Simulation summary

[DFT-PBEsol] hcp Rb [P63/mmc]: density of states within about 0.2 eV of the Fermi level = 0.880 states/eV per atom, mean Fermi velocity = 7.094 10⁵ m/s, shear modulus (Hill average) = 0.85 GPa, Young's modulus (Hill average) = 2.34 GPa, energy relative to the bcc structure = 2.34 meV/atom, Poisson's ratio (Hill average) = 0.367; vs experimental value: Rb (bcc, Im-3m): shear modulus = 0.91 GPa, Young's modulus = 2.35 GPa, Poisson's ratio = 0.3
[GAM] LaCrAs2 [R-3m], (11-20) surface, 8.0 Å film: density of states within about 0.2 eV of the Fermi level = 0.488 states/eV per atom, spin polarisation near the Fermi level = 31.30 %, largest spin moment on one atom = 3.553 μB
[DFT (LDA)] W-Cu-Al compound WCu4Al3 [I4/mmm]: density of states within about 0.2 eV of the Fermi level = 0.309 states/eV per atom
[DFT-HSE06] Ti-Pt-Al compound TiPt2Al5 [I4/mmm], uniaxial [100] strain of +2.4%: density of states within about 0.2 eV of the Fermi level = 0.258 states/eV per atom, energy relative to the unstrained cell = 4.716 meV/atom, uniaxial stress, positive in tension = 4.160 GPa
[optB88-vdW] platinum ruthenium nickel silicide PtRuNi2Si2 [P4mm]: density of states within about 0.2 eV of the Fermi level = 0.682 states/eV per atom
[HISS] Hf-Ta-Ru compound HfTa2Ru3 [P4/mmm]: density of states within about 0.2 eV of the Fermi level = 0.698 states/eV per atom
[DFT-r2SCAN] Mg-La-Y compound Mg5LaY2 [I4/mmm], (100) surface plane, 5.3-Å-thick slab: density of states within about 0.2 eV of the Fermi level = 1.050 states/eV per atom
[DFT-HSE06] BaAuSiGe2 [I4mm]: density of states within about 0.2 eV of the Fermi level = 0.194 states/eV per atom
[DFT (LDA)] Sc-Cu compound ScCu5 [F-43m]: density of states within about 0.2 eV of the Fermi level = 0.570 states/eV per atom
[DFT-r2SCAN] Co-Ni-Al compound CoNiAl [P3m1]: density of states within about 0.2 eV of the Fermi level = 0.805 states/eV per atom, spin polarisation near the Fermi level = -55.30 %, largest spin moment on one atom = 2.048 μB
[WC] Si7C [P-4m2]: density of states within about 0.2 eV of the Fermi level = 0.047 states/eV per atom
[rev-vdW-DF2] cadmium titanium tin carbide CdTi4SnC2 [P-6m2]: density of states within about 0.2 eV of the Fermi level = 0.424 states/eV per atom
[OFR2] Ca-Ir-Ga-Al compound CaIrGaAl [C2/m]: density of states within about 0.2 eV of the Fermi level = 0.471 states/eV per atom
[r2SCAN+SOC] Ti-Zn-Ga compound Ti2Zn3Ga [Pmm2], with the lattice vectors of Zr2Zn3Ga: density of states within about 0.2 eV of the Fermi level = 0.649 states/eV per atom
[DFT (LDA)] FeZn6 [Fm-3m]: density of states within about 0.2 eV of the Fermi level = 0.368 states/eV per atom, spin polarisation near the Fermi level = -1.66 %, magnetocrystalline anisotropy (positive for an easy axis) = 0.000 meV/atom, magnetocrystalline anisotropy per volume (positive for an easy axis) = 0.000 MJ/m³, orbital moment of the most magnetic element = 0.029 μB
[BEEF-vdW] Ta-Fe-Ni compound TaFe3Ni2 [Fmm2]: density of states within about 0.2 eV of the Fermi level = 0.825 states/eV per atom, spin polarisation near the Fermi level = -48.80 %, largest spin moment on one atom = 2.611 μB
[DFT-r2SCAN] dysprosium tin oxide DySnO [P4/nmm] (remark: not the ground state): density of states within about 0.2 eV of the Fermi level = 1.142 states/eV per atom, spin polarisation near the Fermi level = -78.47 %, largest spin moment on one atom = 4.801 μB
[DFT (LDA)] Pt-Cu-Ga-In compound PtCuGaIn [F-43m]: density of states within about 0.2 eV of the Fermi level = 0.252 states/eV per atom, mean Fermi velocity = 10.37 10⁵ m/s
[DFT-HSE06] AgCuAl2 [Pmm2]: density of states within about 0.2 eV of the Fermi level = 0.146 states/eV per atom
[r2SCAN+rVV10] HfTaSe2Te2 [P-3m1]: density of states within about 0.2 eV of the Fermi level = 0.439 states/eV per atom
[DFT (LDA)] AuSeH [P-1]: density of states within about 0.2 eV of the Fermi level = 0.049 states/eV per atom
[DFT (LDA)] V-Fe compound VFe [P4/nmm]: density of states within about 0.2 eV of the Fermi level = 0.713 states/eV per atom, mean Fermi velocity = 3.011 10⁵ m/s, spin polarisation near the Fermi level = 9.72 %, largest spin moment on one atom = 1.794 μB; vs experimental value: VFe (Pm-3m): ordered moment = 0.91 μB (for Fe, ordered alloy, average Fe moment)
[r2SCAN+SOC] iridium rhodium germanide IrRhGe4 [I41/amd], (110) surface plane, 6.2-Å-thick slab: density of states within about 0.2 eV of the Fermi level = 0.509 states/eV per atom
[DFT-HSE06] ordered Ag2ZnIn0.5Ga0.5 [Cmmm], uniaxial [001] strain of -0.75%: density of states within about 0.2 eV of the Fermi level = 0.229 states/eV per atom